Computed values

We ran r2SCAN on a bismuth substitutional on germanium in stannite Cu2ZnGeS4 (space group I-42m) (1 out of 4) and found that its substitution energy is 1.49 eV.

We ran MS-B86bl on a platinum substitutional on gold in CaAu4Cd2 (space group I4/mmm) (1 out of 16) (remark: doubtful: it includes the strain energy of another functional's geometry) and found that its substitution energy is 0.12 eV.

We ran PET-OMat-S (machine-learned potential) on a palladium substitutional on gold (site 2 of 3) in La2Au4Ga3Al (space group C222) (1 out of 12) and found that its substitution energy is -0.25 eV.

When a lead substitutional on silver in LiAgGa2S4 (space group I-4) (1 out of 4) is calculated with vdW-DF-C09 (remark: doubtful: it includes the strain energy of another functional's geometry), the substitution energy is 1.79 eV.

When a silicon substitutional on carbon (site 1 of 2) in Ti5C3P2 (space group R-3m) (1 out of 12) is calculated with LDA (remark: doubtful: it includes the strain energy of another functional's geometry), the substitution energy is 2.68 eV.

When a fluorine substitutional on oxygen (site 4 of 6) in Ca2AgTeO6 (space group P1) (1 out of 18) is calculated with HSE06 (remark: doubtful: the cells may be in different spin or electronic states, so their differences needn't come from the stated change), the substitution energy is -2.97 eV.

We ran r2SCAN+D3(BJ)-ATM on S substituting for P in CeRu2P2 (space group I4/mmm) (1 in 10) and found that its substitution energy is 0.92 eV.

When a hafnium substitutional on niobium in Nb3In (space group Pm-3n) (1 out of 24) is calculated with BLYP (remark: doubtful: it includes the strain energy of another functional's geometry), the substitution energy is -0.19 eV.

We ran HSE06 on Nb substituting for W in WCrFe (space group Imma) (1 in 12) and found that its substitution energy is -0.39 eV.

We ran PBEsol on Li substituting for Si in Ta2Si (space group I4/mcm) (1 in 8) and found that its substitution energy is 2.77 eV.

When a bismuth substitutional on antimony (site 1 of 3) in Al2AsSb (space group Cm) (1 out of 8) is calculated with r2SCAN, the substitution energy is 0.55 eV.

When a tin substitutional on antimony in Zr5Al2Sb (space group Fmmm) (1 out of 4) is calculated with MACE-MPA-0 (machine-learned potential), the substitution energy is 0.56 eV.

When a tin substitutional on phosphorus (site 2 of 2) in alpha-CdP2 (1 out of 16) is calculated with HSE06 (remark: doubtful: it includes the strain energy of another functional's geometry), the substitution energy is 1.58 eV.

We ran r2SCAN+rVV10 on Pt substituting for Mg in MgTa2O6 (space group P42/mnm) (1 in 4) and found that its substitution energy is 7.41 eV.

When In substituting for Al in a sheet of MgAl2Se4 (1 in 8) is calculated with mBEEF (remark: doubtful: it includes the strain energy of another functional's geometry), the substitution energy is 0.97 eV.

We ran PBEsol on Na substituting for Zr in ZrMnGa5 (space group P4/mmm) (1 in 4) and found that its substitution energy is 2.23 eV.